DFT results

Q: What does HSE06 give for RbH2I3O9(001) [P1, No. 1] (terminated by O (out of HO2) over H, from the bulk band edges)?
A: The surface electron affinity is 3.1 eV.

Q: What does r²SCAN give for CuAg2AsO4(112) [P1, No. 1] (terminated by half a plane of O over O, O and O, from the bulk band edges)?
A: The surface electron affinity is 5.5 eV.

Q: What does HSE06 give for the (11-20) surface of lithium silver carbide (LiAgC2) [P-6m2, No. 187] (7.5 Å thick layer)?
A: The surface electron affinity is 5.1 eV.

Q: What does r²SCAN give for a 2D sheet of TiS2I2?
A: The electron affinity is 5.1 eV.

Task: estimate the r²SCAN result for the (0001) surface of RhBO3 [R-3c] (ending in half a plane of Rh over BO3, from the bulk band edges).
Answer: surface electron affinity 4.2 eV

Q: What does HSE06 give for C2H8Cl2CuN4(11-1) [C2/c, No. 15] (terminated by 3 N over H2N, from the bulk band edges)?
A: The surface electron affinity is 4.2 eV.

Task: estimate the r2SCAN+rVV10 result for the (100) surface of tin tungsten oxide (Sn2WO5) [P2_1/c, No. 14] (terminated by O over Sn, from the bulk band edges).
Answer: surface electron affinity 3.6 eV

Task: estimate the r²SCAN result for cubic double perovskite WMgBa2O6(100) (terminated by MgWO4 over O, from the bulk band edges).
Answer: surface electron affinity 3.3 eV

Q: What does r2SCAN+rVV10 give for the (011) surface of BaGa2Sb2 [Pnma] (ending in Sb over Ga, from the bulk band edges)?
A: The surface electron affinity is 3.5 eV.

Task: estimate the r²SCAN result for the (001) surface of barium lanthanum bismuth oxide (Ba2LaBiO6) [C2/m, No. 12] (terminated by half a plane of La over O, from the bulk band edges).
Answer: surface electron affinity 0.9 eV

Task: estimate the PBEsol result for the (100) surface of Cs4Cl3Br [I4/mmm] (3.5 Å film).
Answer: surface electron affinity 1.2 eV

Q: What does HSE06 give for Al2MnSe3S(001) [P1, No. 1] (terminated by half a plane of Al over SeS, from the bulk band edges)?
A: The surface electron affinity is 4.3 eV.